- tetragonal Cr2FeZnN (P4/mmm): r²SCAN interband ε2 (3 eV) 16, interband ε2 (5 eV) 7.7
- hexagonal Ti3FeCu2Al3 (P-62m): r²SCAN interband ε2 (0.5 eV) 41, interband ε2 (0.75 eV) 37, interband ε2 (1 eV) 36, interband ε2 (1.25 eV) 37, interband ε2 (1.5 eV) 39, interband ε2 (2 eV) 23
- tetragonal La2Zn3Ga5 (P-4m2): r²SCAN interband ε2 (3 eV) 17, interband ε2 (5 eV) 6.9
- tetragonal LaIr4Sn6 (I-42m): r²SCAN interband ε2 (0.5 eV) 11, interband ε2 (0.75 eV) 12, interband ε2 (1 eV) 15, interband ε2 (1.25 eV) 9.4, interband ε2 (1.5 eV) 7.9, interband ε2 (2 eV) 12
- tetragonal Zr4Rh (I4/m): r²SCAN interband ε2 (0.5 eV) 72, interband ε2 (0.75 eV) 64, interband ε2 (1 eV) 43, interband ε2 (1.25 eV) 37, interband ε2 (1.5 eV) 31, interband ε2 (2 eV) 21
- hexagonal Y3Ni2In4 (P-6): r²SCAN interband ε2 (0.5 eV) 24, interband ε2 (0.75 eV) 24, interband ε2 (1 eV) 32, interband ε2 (1.25 eV) 32, interband ε2 (1.5 eV) 27, interband ε2 (2 eV) 24
- A15 V3As (Pm-3n): r²SCAN interband ε2 (3 eV) 23, interband ε2 (5 eV) 9.1
- tetragonal BaZn2SnBi (P4/nmm): r2SCAN+rVV10 interband ε2 (3 eV) 18, interband ε2 (5 eV) 6.0
- orthorhombic In (indium metal) (Fddd): r²SCAN interband ε2 (3 eV) 4.5, interband ε2 (5 eV) 0.90
- hexagonal close-packed palladium: r²SCAN interband ε2 (3 eV) 11, interband ε2 (5 eV) 5.4
- tetragonal Nb5Ir4Ga (P4/mmm): r²SCAN interband ε2 (3 eV) 24, interband ε2 (5 eV) 14
- ScTiPd4Al2 (P4/mmm): r²SCAN interband ε2 (3 eV) 9.0, interband ε2 (5 eV) 10
- Mg14ZnSn (P-6m2): r²SCAN interband ε2 (0.5 eV) 171, interband ε2 (0.75 eV) 113, interband ε2 (1 eV) 70, interband ε2 (1.25 eV) 52, interband ε2 (1.5 eV) 33, interband ε2 (2 eV) 13
- La2Ir4GaSn3 (P-4m2): r²SCAN interband ε2 (0.5 eV) 36, interband ε2 (0.75 eV) 40, interband ε2 (1 eV) 30, interband ε2 (1.25 eV) 28, interband ε2 (1.5 eV) 23, interband ε2 (2 eV) 17
- orthorhombic IrZnGe2 (Cmcm): r²SCAN interband ε2 (3 eV) 18, interband ε2 (5 eV) 13
- Y4Ru2CuZn (R-3m): r²SCAN interband ε2 (3 eV) 9.0, interband ε2 (5 eV) 11
- tetragonal La2Rh4PtSn3 (P-4m2): r²SCAN interband ε2 (3 eV) 11, interband ε2 (5 eV) 7.0
- orthorhombic LaRhZnIn3 (Pmma): r²SCAN interband ε2 (3 eV) 14, interband ε2 (5 eV) 7.2
- tetragonal Ti5TaSn2 (P-4m2): r²SCAN interband ε2 (3 eV) 14, interband ε2 (5 eV) 7.3
- Pt7GaGe2Bi2 (I4/mmm): r²SCAN interband ε2 (3 eV) 14, interband ε2 (5 eV) 6.3
- monoclinic La2IrGa3 (Cm): r²SCAN interband ε2 (3 eV) 13, interband ε2 (5 eV) 8.7
- orthorhombic Pr2Pd3Ge5 (Ibam): r²SCAN interband ε2 (0.5 eV) 89, interband ε2 (0.75 eV) 57, interband ε2 (1 eV) 35, interband ε2 (1.25 eV) 27, interband ε2 (1.5 eV) 23, interband ε2 (2 eV) 19
- NiRhAl2 (P4/mmm): r²SCAN interband ε2 (0.5 eV) 41, interband ε2 (0.75 eV) 34, interband ε2 (1 eV) 31, interband ε2 (1.25 eV) 22, interband ε2 (1.5 eV) 16, interband ε2 (2 eV) 10
- monoclinic CoSnSe3 (P21/m): r2SCAN+rVV10 interband ε2 (0.5 eV) 9.6, interband ε2 (0.75 eV) 8.1, interband ε2 (1 eV) 16, interband ε2 (1.25 eV) 26, interband ε2 (1.5 eV) 19, interband ε2 (2 eV) 20